First-principles data

When cubic K2SbTl (Fm-3m, cubic) is calculated with r²SCAN+rVV10, the total magnetic moment is 0.00 μB/formula unit.
When half-Heusler NiSbV is calculated with DFT (r2SCAN), the total magnetic moment is 2.00 μB/formula unit.